First-principles data

formula  space group  functional  result
RbInO2  R-3m  PET-OMAD-S (machine-learned potential)  unit cell volume (hexagonal axes) 184.6 Å³; number of atoms in the cell 12
copper aluminum gallium selenide Cu2AlGaSe4  I-4  r²SCAN  conventional cell volume 347.6 Å³; number of formula units Z 2
C6H10S2  P21/c  HSE06+D3  volume of the conventional unit cell (72 atoms) 778.5 Å³
BaMgSnBi intermetallic  I4/mmm  r²SCAN+rVV10  unit cell volume (Z = 4) 534.6 Å³